DFT results

InBPSb (Pmm2) by GGA-PBE → volume of the unit cell 88.06 Å³, number of atoms in the cell 4